Computed values

With r2SCAN, we obtain for BaGe3Ir (I4mm) an EFG tensor eigenvalue Vzz for Ba of 2.14 ×10²¹ V/m², an asymmetry parameter of the electric field gradient at Ba of 0.00, a magnitude of the Ba quadrupole coupling constant of 12.2 MHz and a position of the highest-frequency peak in the barium NQR spectrum of 6.11 MHz. With r2SCAN, we obtain for Na2MgTeS4 (Imma) an EFG tensor eigenvalue Vzz for Mg of 0.57 ×10²¹ V/m², an asymmetry parameter of the electric field gradient at Mg of 0.67, a magnitude of the Mg quadrupole coupling constant of 2.73 MHz, a position of the highest-frequency peak in the magnesium NQR spectrum of 0.762 MHz, an EFG tensor eigenvalue Vzz for Te of -11.5 ×10²¹ V/m² and an asymmetry parameter of the electric field gradient at Te of 0.11. Calculations on TiCuZn (P-62m) with r2SCAN yield an EFG tensor eigenvalue Vzz for Ti of -2.26 ×10²¹ V/m², an asymmetry parameter of the electric field gradient at Ti of 0.31, a magnitude of the Ti quadrupole coupling constant of 13.5 MHz, a position of the highest-frequency peak in the titanium NQR spectrum of 2.87 MHz, an EFG tensor eigenvalue Vzz for Zn of 2.51 ×10²¹ V/m² and an asymmetry parameter of the electric field gradient at Zn of 0.12. Calculations on K3Mo2O6F3 (P63/mmc) with r2SCAN yield an EFG tensor eigenvalue Vzz for Mo of 10.0 ×10²¹ V/m², an asymmetry parameter of the electric field gradient at Mo of 0.00, a magnitude of the Mo quadrupole coupling constant of 5.33 MHz, a position of the highest-frequency peak in the molybdenum NQR spectrum of 1.60 MHz, an EFG tensor eigenvalue Vzz for O of 1.95 ×10²¹ V/m² and an asymmetry parameter of the electric field gradient at O of 0.44. With r2SCAN, we obtain for Ca5MgIn4 (P4/mmm) an EFG tensor eigenvalue Vzz for Mg of 0.45 ×10²¹ V/m², an asymmetry parameter of the electric field gradient at Mg of 0.00, a magnitude of the Mg quadrupole coupling constant of 2.15 MHz and a position of the highest-frequency peak in the magnesium NQR spectrum of 0.645 MHz. With r2SCAN+U, we obtain for AcCo3F12Rb2 (R-3) an EFG tensor eigenvalue Vzz for Rb of -0.05 ×10²¹ V/m², an asymmetry parameter of the electric field gradient at Rb of 0.00, a magnitude of the Rb quadrupole coupling constant of 0.149 MHz, a position of the highest-frequency peak in the rubidium NQR spectrum of 0.075 MHz, an EFG tensor eigenvalue Vzz for Co of 9.76 ×10²¹ V/m² and an asymmetry parameter of the electric field gradient at Co of 0.57. With r2SCAN, we obtain for Al4Mn5Ta (P4/mmm) an EFG tensor eigenvalue Vzz for Ta of -10.5 ×10²¹ V/m², an asymmetry parameter of the electric field gradient at Ta of 0.00, a magnitude of the Ta quadrupole coupling constant of 803 MHz and a position of the highest-frequency peak in the tantalum NQR spectrum of 172 MHz. Calculations on ScCr4Al8 (I4/mmm) with r2SCAN yield an EFG tensor eigenvalue Vzz for Sc of 1.89 ×10²¹ V/m², an asymmetry parameter of the electric field gradient at Sc of 0.00, a magnitude of the Sc quadrupole coupling constant of 10.0 MHz, a position of the highest-frequency peak in the scandium NQR spectrum of 2.15 MHz, an EFG tensor eigenvalue Vzz for Cr of -3.37 ×10²¹ V/m² and an asymmetry parameter of the electric field gradient at Cr of 0.11. With r2SCAN, we obtain for MoTaW (P3m1) an EFG tensor eigenvalue Vzz for Ta of 3.23 ×10²¹ V/m², an asymmetry parameter of the electric field gradient at Ta of 0.00, a magnitude of the Ta quadrupole coupling constant of 247 MHz, a position of the highest-frequency peak in the tantalum NQR spectrum of 53.0 MHz, an EFG tensor eigenvalue Vzz for W of -2.64 ×10²¹ V/m² and an asymmetry parameter of the electric field gradient at W of 0.00. With r2SCAN, we obtain for DyKO2 (R-3m) an EFG tensor eigenvalue Vzz for K of -4.07 ×10²¹ V/m², an asymmetry parameter of the electric field gradient at K of 0.00, a magnitude of the K quadrupole coupling constant of 5.93 MHz and a position of the highest-frequency peak in the potassium NQR spectrum of 2.96 MHz. Calculations on CFMgO3Rb (P-62m) with r2SCAN yield an EFG tensor eigenvalue Vzz for Rb of -2.74 ×10²¹ V/m², an asymmetry parameter of the electric field gradient at Rb of 0.02, a magnitude of the Rb quadrupole coupling constant of 8.86 MHz, a position of the highest-frequency peak in the rubidium NQR spectrum of 4.43 MHz, an EFG tensor eigenvalue Vzz for Mg of -1.11 ×10²¹ V/m² and an asymmetry parameter of the electric field gradient at Mg of 0.25. Calculations on Sc3Ru2Cu (Cmmm) with r2SCAN yield an EFG tensor eigenvalue Vzz for Ru of -4.46 ×10²¹ V/m², an asymmetry parameter of the electric field gradient at Ru of 0.52, a magnitude of the Ru quadrupole coupling constant of 49.7 MHz, a position of the highest-frequency peak in the ruthenium NQR spectrum of 14.2 MHz, an EFG tensor eigenvalue Vzz for Cu of 2.39 ×10²¹ V/m² and an asymmetry parameter of the electric field gradient at Cu of 0.06. With r2SCAN, we obtain for CoRuS4 (P2_1/c) an EFG tensor eigenvalue Vzz for Co of 5.23 ×10²¹ V/m², an asymmetry parameter of the electric field gradient at Co of 0.85, a magnitude of the Co quadrupole coupling constant of 53.1 MHz, a position of the highest-frequency peak in the cobalt NQR spectrum of 10.5 MHz, an EFG tensor eigenvalue Vzz for Ru of 3.32 ×10²¹ V/m² and an asymmetry parameter of the electric field gradient at Ru of 0.87. Calculations on InMg9Sn2 (P4/mmm) with r2SCAN yield an EFG tensor eigenvalue Vzz for In of -2.04 ×10²¹ V/m², an asymmetry parameter of the electric field gradient at In of 0.00, a magnitude of the In quadrupole coupling constant of 38.1 MHz, a position of the highest-frequency peak in the indium NQR spectrum of 6.35 MHz, an EFG tensor eigenvalue Vzz for Sn of 0.89 ×10²¹ V/m² and an asymmetry parameter of the electric field gradient at Sn of 0.00. With r2SCAN, we obtain for Sc6GaSn2 (P-62m) an EFG tensor eigenvalue Vzz for Ga of -6.26 ×10²¹ V/m², an asymmetry parameter of the electric field gradient at Ga of 0.00, a magnitude of the Ga quadrupole coupling constant of 25.9 MHz, a position of the highest-frequency peak in the gallium NQR spectrum of 12.9 MHz, an EFG tensor eigenvalue Vzz for Sn of 6.85 ×10²¹ V/m² and an asymmetry parameter of the electric field gradient at Sn of 0.00. With r2SCAN, we obtain for maricite-type AgMgO4V an EFG tensor eigenvalue Vzz for Ag of 8.39 ×10²¹ V/m², an asymmetry parameter of the electric field gradient at Ag of 0.25, an EFG tensor eigenvalue Vzz for Mg of 2.09 ×10²¹ V/m², an asymmetry parameter of the electric field gradient at Mg of 0.68, a magnitude of the Mg quadrupole coupling constant of 10.1 MHz and a position of the highest-frequency peak in the magnesium NQR spectrum of 2.81 MHz. Calculations on Cl6In3RbTl2 (C2/m) with r2SCAN+rVV10 yield an EFG tensor eigenvalue Vzz for Rb of -0.65 ×10²¹ V/m², an asymmetry parameter of the electric field gradient at Rb of 0.58, a magnitude of the Rb quadrupole coupling constant of 2.11 MHz, a position of the highest-frequency peak in the rubidium NQR spectrum of 1.11 MHz, an EFG tensor eigenvalue Vzz for Tl of 1.14 ×10²¹ V/m² and an asymmetry parameter of the electric field gradient at Tl of 0.27. Calculations on Cl3Sc (R-3) with r2SCAN+rVV10 yield an EFG tensor eigenvalue Vzz for Sc of 0.174 ×10²¹ V/m², an asymmetry parameter of the electric field gradient at Sc of 0.00, a magnitude of the Sc quadrupole coupling constant of 0.927 MHz, a position of the highest-frequency peak in the scandium NQR spectrum of 0.199 MHz, an EFG tensor eigenvalue Vzz for Cl of -5.43 ×10²¹ V/m² and an asymmetry parameter of the electric field gradient at Cl of 0.35. Calculations on Ba3GaZn (Cmcm) with r2SCAN+rVV10 yield an EFG tensor eigenvalue Vzz for Zn of -0.35 ×10²¹ V/m², an asymmetry parameter of the electric field gradient at Zn of 0.60, a magnitude of the Zn quadrupole coupling constant of 1.02 MHz, a position of the highest-frequency peak in the zinc NQR spectrum of 0.289 MHz, an EFG tensor eigenvalue Vzz for Ga of 0.89 ×10²¹ V/m² and an asymmetry parameter of the electric field gradient at Ga of 0.14. Calculations on Nb2FeCo3 (P63/mmc) with r2SCAN yield an EFG tensor eigenvalue Vzz for Nb of -0.93 ×10²¹ V/m², an asymmetry parameter of the electric field gradient at Nb of 0.46, a magnitude of the Nb quadrupole coupling constant of 7.22 MHz, a position of the highest-frequency peak in the niobium NQR spectrum of 1.18 MHz, an EFG tensor eigenvalue Vzz for Fe of -2.90 ×10²¹ V/m² and an asymmetry parameter of the electric field gradient at Fe of 0.18. With r2SCAN, we obtain for TaCo2B2 (Cmc21) an EFG tensor eigenvalue Vzz for Ta of 5.36 ×10²¹ V/m², an asymmetry parameter of the electric field gradient at Ta of 0.12, a magnitude of the Ta quadrupole coupling constant of 411 MHz and a position of the highest-frequency peak in the tantalum NQR spectrum of 87.9 MHz. With r2SCAN, we obtain for Ca2Ga2Mg2Sr (R-3m) an EFG tensor eigenvalue Vzz for Ga of 2.61 ×10²¹ V/m², an asymmetry parameter of the electric field gradient at Ga of 0.00, a magnitude of the Ga quadrupole coupling constant of 10.8 MHz and a position of the highest-frequency peak in the gallium NQR spectrum of 5.41 MHz. With r2SCAN, we obtain for YMg15 (P-6m2) an EFG tensor eigenvalue Vzz for Y of 2.80 ×10²¹ V/m² and an asymmetry parameter of the electric field gradient at Y of 0.00. With r2SCAN, we obtain for Al3Au4Sc2 (Cmce) an EFG tensor eigenvalue Vzz for Sc of 1.93 ×10²¹ V/m², an asymmetry parameter of the electric field gradient at Sc of 0.68, a magnitude of the Sc quadrupole coupling constant of 10.3 MHz and a position of the highest-frequency peak in the scandium NQR spectrum of 2.09 MHz. Calculations on CdF8LiZn2 (C2/m) with r2SCAN yield an EFG tensor eigenvalue Vzz for Li of 0.06 ×10²¹ V/m², an asymmetry parameter of the electric field gradient at Li of 0.38, a magnitude of the Li quadrupole coupling constant of 0.061 MHz, a position of the highest-frequency peak in the lithium NQR spectrum of 0.031 MHz, an EFG tensor eigenvalue Vzz for Cd of -2.92 ×10²¹ V/m² and an asymmetry parameter of the electric field gradient at Cd of 0.79. Calculations on ULMOF-2 (C14H8Li2O4) with r2SCAN+rVV10 yield an EFG tensor eigenvalue Vzz for Li of -0.122 ×10²¹ V/m², an asymmetry parameter of the electric field gradient at Li of 0.38, a magnitude of the Li quadrupole coupling constant of 0.118 MHz and a position of the highest-frequency peak in the lithium NQR spectrum of 0.060 MHz. With r2SCAN, we obtain for Nb5Si (Cmmm) an EFG tensor eigenvalue Vzz for Si of 0.35 ×10²¹ V/m² and an asymmetry parameter of the electric field gradient at Si of 0.44. Calculations on ScAs (P63/mmc) with r2SCAN yield an EFG tensor eigenvalue Vzz for Sc of -2.24 ×10²¹ V/m², an asymmetry parameter of the electric field gradient at Sc of 0.00, a magnitude of the Sc quadrupole coupling constant of 11.9 MHz, a position of the highest-frequency peak in the scandium NQR spectrum of 2.55 MHz, an EFG tensor eigenvalue Vzz for As of 0.51 ×10²¹ V/m² and an asymmetry parameter of the electric field gradient at As of 0.00. Calculations on Br6KRbZr (P-31c) with r2SCAN+rVV10 yield an EFG tensor eigenvalue Vzz for Br of 14.5 ×10²¹ V/m², an asymmetry parameter of the electric field gradient at Br of 0.17, a magnitude of the Br quadrupole coupling constant of 108 MHz and a position of the highest-frequency peak in the bromine NQR spectrum of 54.3 MHz. Calculations on Al3InLa4 (R-3m) with r2SCAN yield an EFG tensor eigenvalue Vzz for In of -0.48 ×10²¹ V/m², an asymmetry parameter of the electric field gradient at In of 0.00, a magnitude of the In quadrupole coupling constant of 9.05 MHz and a position of the highest-frequency peak in the indium NQR spectrum of 1.51 MHz. Calculations on Li3AgPu2S6 (C2/m) with r2SCAN yield an EFG tensor eigenvalue Vzz for Ag of 1.48 ×10²¹ V/m² and an asymmetry parameter of the electric field gradient at Ag of 0.52. Calculations on As4PS3Y8 (R-3m) with r2SCAN yield an EFG tensor eigenvalue Vzz for P of -0.76 ×10²¹ V/m², an asymmetry parameter of the electric field gradient at P of 0.00, an EFG tensor eigenvalue Vzz for S of 0.93 ×10²¹ V/m², an asymmetry parameter of the electric field gradient at S of 0.95, a magnitude of the S quadrupole coupling constant of 1.56 MHz and a position of the highest-frequency peak in the sulfur NQR spectrum of 0.892 MHz.